First-principles data

Q: What does PBEsol give for MoTi5 [No. 164]?
A: The unit cell volume is 96.22 Å³ and the number of atoms in the cell is 6.